{"compound": "rhombohedral Mg3Zn4O7", "space_group": "R3m", "method": "MACE-MPA-0 (machine-learned potential)", "volume [Å³/atom]": 12.3}
{"compound": "tetragonal Pd7In", "space_group": "I4/mmm", "system": "uniaxial strain ∥ [100]: +3%", "method": "DFT-r2SCAN", "lattice constant c [Å]": 15.74, "density [g/cm³]": 11.53, "mean distance to the nearest neighbour [Å]": 2.755, "shortest distance from Pd to its first shell of neighbours [Å]": 2.744, "longest distance from Pd to its first shell of neighbours [Å]": 2.840, "mean transverse strain [%]": -1.261}
{"compound": "T2-MgAl2C2", "system": "Sc_Mg center", "method": "r2SCAN with HSE06 band edges", "remark": "further charges may be stable", "unpaired electrons (charge +1)": 0.00, "unpaired electrons (charge 0)": 1}
{"compound": "cubic MnPdZn2", "space_group": "Fm-3m", "method": "r2SCAN + spin-orbit coupling", "spin magnetisation [T]": 0.81}
{"compound": "scheelite strontium tungsten oxide", "system": "carriers: electrons", "method": "PBEsol, with HSE06's band energies", "remark": "not converged", "electron mobility from full matrix elements, along the best axis [cm²/(V s)]": 3}
{"compound": "P in place of Si at the interface of IrSi(001) on Si(111)", "system": "1.3×10¹⁴ per cm²", "method": "DFT-r2SCAN", "remark": "an idealized interface; this method failed its lab check", "electron barrier [eV]": 0.12, "hole barrier [eV]": 0.66}
{"compound": "Mo(110) on top of Lu(0001), coincidence cell 2", "method": "r2SCAN+rVV10", "work of separation [J/m²]": 3.82, "shortest distance across [Å]": 2.77, "contact potential [eV]": 1.22}
{"compound": "Cu4Ti3S6", "space_group": "P21/m", "method": "DFT-r2SCAN", "remark": "the magnetic order is undecided", "largest atomic moment [μB]": 0.99, "magnetisation [T]": 0.07, "size of the spin polarisation at Fermi level [%]": 40, "lead of parallel spins over the best other order [meV per magnetic atom]": 0.0}
{"compound": "cubic Rb3NbPo4", "space_group": "I-43m", "method": "r2SCAN+rVV10", "nearest neighbours (Nb–Po) [Å]": 2.72, "nearest neighbours (Rb–Po) [Å]": 3.63}
{"compound": "monoclinic CuAl", "space_group": "Cm", "method": "DFT-r2SCAN", "unscreened plasma energy of free electrons [eV]": 5.72, "least unscreened plasma energy over polarisations [eV]": 5.67, "lowest plasmon [eV]": 16.19, "plasmonic quality −ε1/ε2 at 633 nm": 0.46, "sunlight absorbed by an opaque piece [%]": 28, "daylight through a 10 nm film [%]": 10}
{"compound": "6R-lead diiodide", "method": "r2SCAN+rVV10", "electrons per atom (filled shells, Pb 6s)": 2.0, "band centre from the valence band top (filled shells, Pb 6s) [eV]": -6.92, "electrons per atom (filled shells, Pb 6p)": 1.6, "electrons per atom (filled shells, I 5p)": 5.3, "band centre from the valence band top (filled shells, I 5p) [eV]": -1.57}
{"compound": "hexagonal CaPt3B2", "space_group": "P6/mmm", "method": "RPA@r2SCAN", "formation energy [eV/atom]": -0.53}
{"compound": "triclinic Zn3Sb2(NH3)12S8·2NH3", "space_group": "P-1", "method": "r2SCAN+rVV10", "energy above hull [meV/atom]": 0.0, "cohesive energy [eV/atom]": 3.33, "density [g/cm³]": 2.07, "formation energy with spin-orbit coupling [eV/atom]": -0.425}
{"compound": "tetragonal Tl2MgSnTe4", "space_group": "I-42m", "system": "temperature: 300", "method": "r2SCAN+rVV10", "lattice thermal conductivity in its best direction at 300 K by the Boltzmann equation in r2SCAN [W/(m K)]": 0.57, "mean lattice thermal conductivity with one isotope of each element at 300 K by the Boltzmann equation in r2SCAN [W/(m K)]": 0.38, "share of the heat-carrying phonons' scattering that is by four-phonon collisions at 300 K by the Boltzmann equation in r2SCAN [%]": 29.5, "free path beyond which half of the heat is carried at 300 K by the Boltzmann equation in r2SCAN [nm]": 4.5, "lattice thermal conductivity along a at 300 K by the Boltzmann equation in r2SCAN [W/(m K)]": 0.27, "lattice thermal conductivity along b at 300 K by the Boltzmann equation in r2SCAN [W/(m K)]": 0.27}
{"compound": "CaLaNS", "space_group": "R3m", "system": "electrons", "method": "r2SCAN + spin-orbit coupling", "Seebeck coefficient at 900 K (doping 1e+18 per cm³) [μV/K]": -704, "Seebeck coefficient at 900 K (doping 1e+19 per cm³) [μV/K]": -506, "Seebeck coefficient at 900 K (doping 1e+20 per cm³) [μV/K]": -310, "Seebeck coefficient at 900 K (doping 1e+21 per cm³) [μV/K]": -131}
{"compound": "triclinic Pt2Ga13", "space_group": "P-1", "method": "DFT-r2SCAN", "mean Bader basin volume (Pt) [Å³]": 22.7, "mean Bader basin volume (Ga) [Å³]": 17.4}